Compound & Space group & Case & Method & Remark & Result \\
\hline
rocksalt strontium selenide & No. 225 & Se vacancy defect & r2SCAN+rVV10 with HSE06 band edges & further charges may be stable & PL FWHM (300 K, electron capture, initial charge +2) 0.37 eV \\
Al$_{7}$BN$_{8}$ & No. 8 & Cr-on-Al substitution, 4b position, fractional coordinates 0.34, 0.24, 0.17 & DD-RSH-CAM & - & emission bandwidth at room temperature for hole capture by a center of charge -1 0.69 eV \\
rutile tin dioxide & - & Li-on-Sn substitution & DD-RSH-CAM & further charges may be stable & emission bandwidth at room temperature for hole capture by a center of charge -2 0.71 eV \\
double perovskite Sr$_{2}$ScSbO$_{6}$ & No. 14 & Co-on-Sc substitution & r2SCAN with HSE06 band edges & further charges may be stable & PL FWHM (300 K, electron capture, initial charge 0) 0.59 eV \\